First-principles data

Task: estimate the DFT-r2SCAN result for monoclinic Ba<sub>7</sub>Ir<sub>6</sub>O<sub>19</sub> (C2/m).
Answer: volume of the unit cell 929.3 Å³ and number of formula units Z 2

Q: What does r2SCAN+rVV10 give for triclinic C<sub>13</sub>H<sub>12</sub>Br<sub>2</sub>N<sub>4</sub>OZn (P-1)?
A: The volume of the unit cell (Z = 2) is 720.1 Å³ and the volume per atom is 10.91 Å³.

Task: estimate the DFT-r2SCAN result for tetragonal B<sub>2</sub>Sc<sub>3</sub>N<sub>4</sub>P (I-4m2).
Answer: unit cell volume (20 atoms) 241.7 Å³

Task: estimate the r2SCAN+rVV10 result for Zr4O (R-3).
Answer: cell volume V (hexagonal axes, Z = 9) 853.6 Å³